crystal, symmetry, functional, result
LaAsO3, P21/m, r²SCAN, unit cell volume 141.9 Å³; number of formula units Z 2
TiC, P-6m2, LDA, unit cell volume 20.45 Å³; number of atoms in the cell 2
rock salt CsBr, -, PBEsol+D3(BJ), unit cell volume (8 atoms) 348.8 Å³; volume per atom 43.61 Å³
SbSO, I4/mmm, MACE-MPA-0 (machine-learned potential), unit cell volume (Z = 4) 211.1 Å³
scandium aluminum molybdenum oxide Sc2AlMoO6, R3, r2SCAN+U, "unit cell volume (hexagonal axes, Z = 3) 326.1 Å³"
lithium cadmium germanide Li2CdGe, F-43m, r²SCAN, unit cell volume 267.0 Å³; number of atoms in the cell 16
B2 TlBr, -, revTPSS, unit cell volume (Z = 1) 62.10 Å³
Ti-Ag-Au compound Ti4Ag7Au, I4mm, EAM (force field), unit cell volume 417.8 Å³; number of formula units Z 2
Ba-Ag-In compound Ba2Ag2In, Immm, r²SCAN, unit cell volume 315.5 Å³; number of atoms in the cell 10
Ti-V-Al compound TiV2Al, F-43m, PBEsol, unit cell volume 228.3 Å³; number of atoms in the cell 16
potassium tantalum fluoride KTaF6, Fm-3m, LDA, unit cell volume 689.0 Å³; number of atoms in the cell 32
Mn3Ru3SiAs2, P-62m, r²SCAN, unit cell volume 128.5 Å³; number of atoms in the cell 9